Computed values

Si3 Sr2 Zn1 (Fmmm) was studied in r2SCAN with the coupling to phonons, where its electronic heat capacity coefficient calculated with r2SCAN, after any correction for spin-orbit interaction equals 11.09 mJ/(mol K²).
Cs2Pd2UTe4 (C2/m) was studied in r2SCAN+rVV10, where its V/N equals 33 Å³ per atom.
As2 O9 Pb2 Ti1 (P2_1/c) was studied in r2SCAN shifted to the HSE06 gap, where its direct optical absorption onset E_onset at 1 μm⁻¹ equals 4.06 eV, its theoretical E_onset − E_g equals 0.15 eV, its direct optical absorption onset E_onset at 10 μm⁻¹ equals 4.57 eV, its direct absorption coefficient at 589 nm equals 0.00 per μm and its ideal PCE at 0.5 μm absorber thickness (direct transitions only) equals 0.0 %.
O8 Pb1 Sn1 Sr4 (C2/m) was studied in PBEsol, where its lowest optical phonon frequency at Γ (imaginary shown as negative) equals -65.58 cm^-1, its relative permittivity ε_r (electronic contribution, averaged over directions) equals 4.356 and its orientationally averaged refractive index in the long-wavelength limit equals 2.087.
Ba2PdH4 (I4/mmm) (on the lattice of Ca2PdH4) was studied in r2SCAN, where its mean NN distance equals 2.064 Å and its mean distance between the barium site and the 8 closest atoms equals 2.444 Å.
Nb2 Pd9 Te1 (P4/mmm) was studied in r2SCAN, where its imaginary part of the interband dielectric function at 3 eV equals 25 and its imaginary part of the interband dielectric function at 5 eV equals 8.1.
Within HSE06, Cl3 Pu1 (R-3) is found to have a theoretical minimum direct band gap of 3.46 eV.
ordered KAl0.5In0.5Te2 (I-42m) was studied in PBEsol, where its low-frequency dielectric constant equals 11.
Within r2SCAN, Ca1 Hg2 O2 (R-3m) is found to have an E_form of -1.5 eV atom⁻¹.
Within r2SCAN, K2 Np2 O7 (Imma) is found to have a conduction-band effective mass of 3.50 m0.
Cs10PdP4S16 (P42/mmc) was studied in r2SCAN+rVV10, where its V/N equals 32 Å³ per atom.
Within r2SCAN with HSE06 band edges, Ru on Ga2AsSb(001) (remark: this method failed a lab check: a barrier's change between two contacts on one III–V crystal; this method failed a lab check: a barrier's change between two nitrides or other such compounds on Si or Ge) is found to have an n-SBH of 0.14 eV and a p-SBH of 0.28 eV.